Simulation summary

With r²SCAN, we obtain for PdPt2Ta (Pmmn, orthorhombic) a DOS within ~0.2 eV of EF of 0.399 states/eV per atom.

With HSE, we obtain for NiCo2Ru (P-6m2, hexagonal) (remark: doubtful: the cells may be in different spin or electronic states, so their differences needn't come from the stated change) a DOS within ~0.2 eV of EF of 0.489 states/eV per atom and a spin polarisation near the Fermi level of -48.89 %.

With LAK, we obtain for BaPbCo2O6 (P-6m2) (no spin) a DOS within ~0.2 eV of EF of 1.175 states/eV per atom.

Calculations on LaLuS2 (R-3m) with SOGGA yield a DOS within ~0.2 eV of EF of 0.446 states/eV per atom, a Fermi velocity averaged over the Fermi surface of 6.212 10⁵ m/s, a polarization-averaged intraband plasma energy of 5.120 eV, an unscreened plasma energy in the basal plane of 5.199 eV, a Drude plasma frequency for light polarized along c of 4.958 eV and a directionally averaged resistivity–mean free path product of 14.49 10⁻¹⁶ Ω m².

Calculations on W2NbS6 (Cm, monoclinic) with rVV10 yield a DOS within ~0.2 eV of EF of 0.345 states/eV per atom.

Calculations on Sb3Te2 (R-3m, rhombohedral) with WC (remark: doubtful: it relaxed to a cell whose proportions differ from the given one's by over 8%) yield a DOS within ~0.2 eV of EF of 0.640 states/eV per atom.

With r²SCAN, we obtain for SnCuNiRh (F-43m, cubic) (on the lattice of RhNiCuGa) (remark: doubtful: the cells may be in different spin or electronic states, so their differences needn't come from the stated change) a DOS within ~0.2 eV of EF of 0.481 states/eV per atom, a Fermi velocity averaged over the Fermi surface of 5.387 10⁵ m/s, a spin polarisation near the Fermi level of 2.08 % and a maximum spin magnetic moment on a single atom of 0.145 μB.

Calculations on Al5Sc4Ba (P4/mmm, tetragonal) with rev-vdW-DF2 yield a DOS within ~0.2 eV of EF of 0.563 states/eV per atom.